DFT results

AuRa (Pm-3m, no. 221)
functional: r2SCAN
unit cell volume (2 atoms): 69.00 Å³
volume per atom: 34.50 Å³

FeSrNaF6 (P212121, no. 19)
functional: r2SCAN+U
unit cell volume (36 atoms): 518.0 Å³

HgCd4Te2Se3 (Cm, no. 8)
functional: PBEsol
remark: doubtful: it relaxed to a cell whose proportions differ from the given one's by over 8%
cell volume: 614.4 Å³
number of formula units Z: 2

La3LuCu4O4 (I4mm)
functional: r2SCAN+D3(BJ)
conventional cell volume: 444.0 Å³
number of formula units Z: 2

ZrTi3O8 (C222)
functional: PET-OMat-S (machine-learned potential)
unit cell volume: 298.5 Å³
number of formula units Z: 2

rock salt VC (Fm-3m, no. 225)
functional: revPBE
unit cell volume: 72.46 Å³
number of atoms in the cell: 8

HgCd3S2Te2 (Pm, no. 6)
functional: LDA
cell volume: 223.4 Å³
number of atoms in the cell: 8

weberite-type GaZnNa2F7
functional: r2SCAN
volume of the conventional unit cell (44 atoms): 546.9 Å³

Pb2PdLa (Cmcm, no. 63)
functional: r2SCAN
cell volume V: 439.3 Å³
number of atoms in the cell: 16

Pt5Rh (P2/m, no. 10)
functional: HISS
unit cell volume (Z = 1): 88.43 Å³

anti-Ruddlesden-Popper Bi2Ba4O
functional: AM05
conventional cell volume (Z = 2): 512.0 Å³

La2MgP2Te (P-6m2, no. 187)
functional: optB88-vdW
volume of the conventional unit cell: 207.3 Å³
number of formula units Z: 1

LiPO3 (R3m)
functional: rVV10
volume of the conventional unit cell (hexagonal axes): 223.5 Å³
number of formula units Z: 3

CsCrS2O8 (P-3, no. 147)
functional: r2SCAN+U
unit cell volume (12 atoms): 180.1 Å³

C11H17NO9Zn (P1, no. 1)
functional: r2SCAN+rVV10
unit-cell volume: 712.9 Å³
number of atoms in the cell: 78

AuMgBa2 (P4/mmm, no. 123)
functional: PET-MAD-S 1.6 (machine-learned potential)
cell volume V: 142.9 Å³
number of formula units Z: 1

Ca3STe2 (P-3m1, no. 164)
functional: r2SCAN
volume of the conventional unit cell: 175.4 Å³
number of formula units Z: 1

Fe3O4 (Fd-3m, no. 227)
functional: CHGNet 0.3.0 (machine-learned potential)
unit cell volume (Z = 8): 639.5 Å³

HgMgTe2 (P-4m2, no. 115)
functional: HSE06
unit cell volume: 138.1 Å³
number of formula units Z: 1
volume per atom: 34.52 Å³

AlScLa2O6 (C2/m, no. 12)
functional: r2SCAN+rVV10
unit-cell volume (20 atoms): 239.2 Å³
volume per atom: 11.96 Å³

beta-Li3PO4
functional: HSE06
unit-cell volume: 154.1 Å³
number of atoms in the cell: 16

HgTeO4 (P2/c, no. 13)
functional: r2SCAN+rVV10
cell volume: 166.4 Å³
number of atoms in the cell: 12

InCuSiS4 (I-4, no. 82)
functional: PBEsol
volume of the unit cell (Z = 2): 296.3 Å³
volume per atom: 21.17 Å³

Tl2TeI6 (P21/c)
functional: r2SCAN+rVV10
volume of the unit cell (Z = 2): 721.4 Å³

Cu4NiPd (P4/mmm, no. 123)
functional: LDA
unit cell volume: 68.25 Å³
number of atoms in the cell: 6

Ge3Si (P-4m2, no. 115)
functional: PBEsol
unit-cell volume: 87.94 Å³
number of formula units Z: 1
volume per atom: 21.98 Å³

AlNi2Y (P63/mmc, no. 194)
functional: rev-vdW-DF2
volume of the conventional unit cell: 130.8 Å³
number of formula units Z: 2
volume per atom: 16.36 Å³

GeOF2 (Pna21)
functional: HSE06
volume of the conventional unit cell: 279.7 Å³
number of atoms in the cell: 16
volume per atom: 17.48 Å³

ZnPtPdSc (F-43m, no. 216)
functional: LAK
unit-cell volume: 265.6 Å³
number of formula units Z: 4

CoRh5 (P-3m1, no. 164)
functional: PBEsol
unit cell volume (6 atoms): 78.52 Å³
volume per atom: 13.09 Å³

AlBAs2 (R3m, no. 160)
functional: PET-OMat-S (machine-learned potential)
unit-cell volume (hexagonal axes, Z = 3): 224.8 Å³
volume per atom: 18.74 Å³

C14H20N6NiS4 (P-1)
functional: r2SCAN+rVV10
unit-cell volume (45 atoms): 499.1 Å³